Computed values

[DFT-PBEsol] La2P2SeS (Pnma): unit-cell volume = 556.0 Å³, number of formula units Z = 4, volume per atom = 23.17 Å³
[PET-OMat-S (machine-learned potential)] RuCoNi2 (F-43m): unit-cell volume (16 atoms) = 189.8 Å³
[r2SCAN+rVV10] vanadium pentoxide (Cmcm): unit-cell volume = 390.9 Å³, number of atoms in the cell = 28
[r2SCAN+rVV10] HfNiGe (hafnium nickel germanide) (F-43m): unit-cell volume (Z = 4) = 194.4 Å³
[DFT-r2SCAN] Gd2NiAs2 (gadolinium nickel arsenide) (P63/mmc): unit-cell volume (10 atoms) = 211.7 Å³
[r2SCAN+rVV10] La5As4S (Immm): unit-cell volume = 572.0 Å³, number of atoms in the cell = 20
[PET-OMat-S (machine-learned potential)] ScAlN2 (scandium aluminum nitride) (P-3m1): unit-cell volume = 119.9 Å³, number of formula units Z = 3
[DFT-HSE06] delta-AuSn (P63/mmc): unit-cell volume = 92.05 Å³, number of formula units Z = 2
[DFT-r2SCAN] Ir-Cu compound IrCu (P-6m2): unit-cell volume (2 atoms) = 26.35 Å³, volume per atom = 13.17 Å³
[DFT-r2SCAN] Mg4Nb2O9 (P63/m): unit-cell volume = 330.2 Å³, number of formula units Z = 2, volume per atom = 11.01 Å³
[MACE-MPA-0 (machine-learned potential)] niobium monoselenide (P-6m2): unit-cell volume (2 atoms) = 35.12 Å³
[DFT-PBEsol] ZnSc2SnN4 (zinc scandium tin nitride) (I-4): unit-cell volume (Z = 2) = 220.7 Å³, volume per atom = 13.79 Å³
[SevenNet-l3i5+D3(BJ) (machine-learned potential)] BaSrHf2O6 (Pmm2): unit-cell volume = 142.9 Å³, number of formula units Z = 1
[DFT-r2SCAN] Mn3Zn2Ge5 (manganese zinc germanide) (Cmmm): unit-cell volume = 2779 Å³, number of atoms in the cell = 160
[DFT-HSE06] K3TaS4 (potassium tantalum sulfide) (I-43m): unit-cell volume = 477.8 Å³, number of formula units Z = 2
[PW91] HfGeO4 (Cmmm): unit-cell volume (Z = 2) = 135.8 Å³
[r2SCAN+D4] Mo3PoTe5 (P31m): unit-cell volume = 240.9 Å³, number of formula units Z = 1, volume per atom = 26.77 Å³
[vdW-DF3-opt1] ZrPt2S2Te4 (P3m1): unit-cell volume = 210.9 Å³, number of atoms in the cell = 9, volume per atom = 23.43 Å³
[r2SCAN+rVV10] Li-Sn-Bi compound Li3SnBi2 (P4/mmm): unit-cell volume (Z = 1) = 135.5 Å³
[r2SCAN+rVV10] Mg-Ga compound Mg7Ga (P4/mmm): unit-cell volume = 171.3 Å³, number of atoms in the cell = 8
[PET-OMat-S (machine-learned potential)] W2P3N (Cm): unit-cell volume = 176.3 Å³, number of formula units Z = 2
[r2SCAN+rVV10] BaTm2O4 (Fd-3m): unit-cell volume (56 atoms) = 931.8 Å³
[r2SCAN+rVV10] Li7Ag2As3 (P63/mcm): unit-cell volume (Z = 2) = 394.8 Å³
[PET-OMAD-S (machine-learned potential)] HgPbSn2Te4 (mercury lead tin telluride) (P2/m): unit-cell volume (Z = 1) = 244.6 Å³
[DFT-PBEsol] L12 Pt3Sn: unit-cell volume (4 atoms) = 65.93 Å³
[DFT-r2SCAN] ScAuS2 (scandium gold sulfide) (P3m1): unit-cell volume = 82.64 Å³, number of formula units Z = 1
[OFR2] Ir-Cu-Al compound Ir2CuAl (Fm-3m): unit-cell volume (16 atoms) = 209.4 Å³
[DFT-r2SCAN] Li2IrSi3 (lithium iridium silicide) (P63/mmc): unit-cell volume = 169.2 Å³, number of formula units Z = 2
[DFT-r2SCAN] rock-salt yttrium phosphide (Fm-3m): unit-cell volume (8 atoms) = 183.4 Å³
[DFT-r2SCAN] Li2BeGeO4 (I-4): unit-cell volume = 149.0 Å³, number of formula units Z = 2, volume per atom = 9.310 Å³
[optB88-vdW] SrCd2Sb2 (strontium cadmium antimonide) (P-3m1): unit-cell volume = 154.5 Å³, number of atoms in the cell = 5, volume per atom = 30.90 Å³
[PBE+D3(BJ)] NbMoS3Se (Cm): unit-cell volume = 219.5 Å³, number of atoms in the cell = 12